[r2SCAN+rVV10] TiN (100) (Fm-3m)/Li3P (0001) (P63/mmc): minimum interfacial distance = 1.92 Å, interface dipole Δ = 0.951 eV
[r2SCAN+rVV10] CuAl2 (110) (I4/mcm)/WSe2 (0001) (P63/mmc): minimum interfacial distance = 2.87 Å, interface dipole Δ = 0.15 eV
[r2SCAN+rVV10] TmTl (100) (Pm-3m)/SrHfO3 (010) (Pnma): minimum interfacial distance = 2.25 Å, interface dipole Δ = 1.76 eV
[r2SCAN+rVV10] P63/mmc Ti3AlC2(0001) on Cc Cu2GeSe3(010): minimum interfacial distance = 2.48 Å, interface dipole Δ = 0.18 eV
[r2SCAN+rVV10] Ru (0001) (P63/mmc)/NaNO3 (0001) (R-3c), lattice match 2: minimum interfacial distance = 2.01 Å, interface dipole Δ = 0.509 eV
[r2SCAN+rVV10] Ru7B3 (0001) (P63mc)/NaTmS2 (0001) (R-3m): minimum interfacial distance = 2.55 Å, interface dipole Δ = 3.49 eV
[r2SCAN+rVV10] TmMg (100) (Pm-3m)/Ba2OTe (001) (P4/nmm): minimum interfacial distance = 3.26 Å, interface dipole Δ = 1.26 eV
[r2SCAN+rVV10] Ti (0001) (P63/mmc)/AlP (111)A (F-43m): minimum interfacial distance = 2.41 Å, interface dipole Δ = -0.11 eV
[r2SCAN+rVV10] Pd13Te3 (100) (Fd-3m)/LiF (100) (Fm-3m): minimum interfacial distance = 2.51 Å, interface dipole Δ = 0.98 eV
[r2SCAN+rVV10] Pd4S (110) (P-421c)/PbO (100) (Pbcm): minimum interfacial distance = 2.36 Å, interface dipole Δ = 1.16 eV
[r2SCAN+rVV10] SiO2 (01-11) (P3221)/GeTe (110) (Fm-3m): minimum interfacial distance = 1.85 Å
[r2SCAN+rVV10] FePt (100) (P4/mmm)/Sc2S3 (001) (Fddd): minimum interfacial distance = 2.44 Å, interface dipole Δ = 0.687 eV